DFT results

monoclinic Cu2(AsO4)Cl in #11 by r2SCAN+U → energy above the convex hull 32 meV per atom, ρ_calc 4.47 g/cm3
monoclinic Ba2Ge2Bi in #12 by DFT (r2SCAN) → ρ_calc 5.91 g/cm3, energy above the convex hull of competing phases 83 meV per atom, crystal binding energy relative to isolated atoms 3.56 eV atom⁻¹, N(EF) 0.18 per eV per atom
tetragonal Zr3C2N in #139 by DFT (r2SCAN) → volume per atom 13 A^3/atom
FrRbAu2 in Amm2 by DFT (r2SCAN) → hole effective mass along the c axis 0.23 m0, effective mass of holes in the a direction 0.59 m0, mh* along b 0.62 m0
Ba2SrUO6 in R-3 by DFT (r2SCAN) → net magnetization 0.0 Bohr magnetons per atom
MgB12C2 in Imma by DFT (r2SCAN) → per cent change in a-axis length for a unit-cell volume change of 1 per cent 0.34, percent change in lattice parameter b per 1% change in volume 0.36, axial strain εc (%) at a volume strain of 1% 0.30
hexagonal Nb2VN3 in #194, j: 0.3, double counting: following, bands: r2scan, kelvin: 600 by r2SCAN+DMFT at 600 K with J = 0.3 eV → magnetic-ion contribution to the states at the poorer edge of the DMFT gap (0 if there is no gap or a wide band sets it) 0.00 %
2H-molybdenum(IV) selenide by MS2 → heat of formation -0.7 eV atom⁻¹; vs expt.: formation enthalpy -234.4 kJ/mol (298 K, fluorine combustion calorimetry)